Calculated properties

RbZnRuCl₆ in #149 was studied in r2SCAN+rVV10, where its net spin moment equals 0.11 μB per atom. RbKGeSe₂S in #12 was studied in r2SCAN+rVV10 shifted to the HSE06 gap, where its refractive index in the long-wavelength limit equals 2.03, its high-frequency dielectric constant equals 4.13, its RI at 589 nm equals 2.12, its static electronic birefringence equals 0.176, its birefringence Δn at 589 nm equals 0.212 and its Abbe value equals 15.